DFT results

Crystal; Space group; Method; Remark; Result
monoclinic Pb3HgBr6; #12; r2SCAN+rVV10; -; "cell volume V (Z = 4) 1252 Å³; volume per atom 31.31 Å³"
monoclinic lead sesquioxide (Pb2O3); #14; PBE+D3; -; "cell volume V (20 atoms) 315.4 Å³; volume per atom 15.77 Å³"
cubic barium zinc tungstate (Ba2ZnWO6); #225; DFT (LDA); -; "cell volume V (40 atoms) 511.2 Å³; volume per atom 12.78 Å³"
hexagonal Zr3Rh2PdAl3; #189; PET-OMat-S (machine-learned potential); -; cell volume V (Z = 1) 157.8 Å³
trigonal Y3PSe2; #164; vdW-DF3-opt2; -; "cell volume V (6 atoms) 138.8 Å³; volume per atom 23.13 Å³"
Hf3VN4; Pm-3m; DFT-PBEsol; not the ground state; cell volume V (8 atoms) 87.18 Å³
cubic lanthanum hexaboride (LaB6); #221; revPBE; -; cell volume V (Z = 1) 72.80 Å³
WZ indium arsenide; -; DFT-PBE; -; "cell volume V 118.4 Å³; number of atoms in the cell 4; volume per atom 29.61 Å³"
tetragonal Sr2MnZn2As2O2; #139; DFT-r2SCAN; -; cell volume V (18 atoms) 317.9 Å³
cubic KSrH3; #221; DFT-PBEsol; -; cell volume V (Z = 1) 94.86 Å³
orthorhombic Dy2Au3Ga5; #36; DFT-r2SCAN; -; cell volume V (Z = 4) 756.0 Å³
tetragonal Nb3Si2; #127; PET-OMat-S (machine-learned potential); -; cell volume V (10 atoms) 160.9 Å³
trigonal NaLi2ScP2; #164; PET-OMat-S (machine-learned potential); -; "cell volume V 101.9 Å³; number of formula units Z 1"
orthorhombic SbBr2Cl; #62; r2SCAN+rVV10; -; "cell volume V (Z = 4) 508.2 Å³; volume per atom 31.76 Å³"
PdSe; P42/m; DFT-r2SCAN; -; "cell volume V 320.8 Å³; number of formula units Z 8"
tetragonal Hf2Cu2PbSiAs2; #115; mBEEF; -; "cell volume V 134.1 Å³; number of atoms in the cell 8"
tetragonal PtPdCuSn; #119; DFT-HSE06; -; "cell volume V (8 atoms) 123.5 Å³; volume per atom 15.44 Å³"
orthorhombic MoNiSi; #62; PET-OMAD-S (machine-learned potential); -; cell volume V (12 atoms) 149.2 Å³
orthorhombic NbPt2; #71; MACE-MPA-0 (machine-learned potential); -; "cell volume V 97.72 Å³; number of formula units Z 2"
monoclinic ZrI2Br; #12; DFT-r2SCAN; -; cell volume V (Z = 4) 599.8 Å³
cubic MgRu2Si; #225; DFT-r2SCAN; -; "cell volume V (16 atoms) 210.4 Å³; volume per atom 13.15 Å³"
monoclinic Er(OH)Se; #12; r2SCAN+rVV10; -; "cell volume V (Z = 4) 249.8 Å³; volume per atom 15.61 Å³"
hexagonal TaRu7; #187; SevenNet-0 (machine-learned potential); -; "cell volume V (8 atoms) 115.8 Å³; volume per atom 14.48 Å³"
orthorhombic lithium metaborate (LiBO2); #36; r2SCANh; -; cell volume V (16 atoms) 151.2 Å³
Rb4Cu6O5; P31m; r2SCAN+U; -; "cell volume V (15 atoms) 325.2 Å³; volume per atom 21.68 Å³"
monoclinic Mg2Co3CuO6; #6; PET-OMat-S (machine-learned potential); not the ground state; "cell volume V 118.2 Å³; number of formula units Z 1; volume per atom 9.852 Å³"
β-Y2Si2O7; C2/m; PET-OMAD-S (machine-learned potential); -; "cell volume V (Z = 2) 285.0 Å³; volume per atom 12.95 Å³"
LiY3Zn2Bi4; P63/mmc; DFT-r2SCAN; -; "cell volume V 541.4 Å³; number of atoms in the cell 20"
orthorhombic PNO; #24; SevenNet-l3i5 (machine-learned potential); -; "cell volume V 155.1 Å³; number of atoms in the cell 12"
trigonal OsBeGe; #151; DFT-r2SCAN; -; "cell volume V 109.6 Å³; number of formula units Z 3; volume per atom 12.18 Å³"
monoclinic Sc2RhGeSi; #12; DFT-PBEsol; -; cell volume V (20 atoms) 339.8 Å³
tetragonal CdY2GaO; #123; r2SCAN-L; -; cell volume V (5 atoms) 101.9 Å³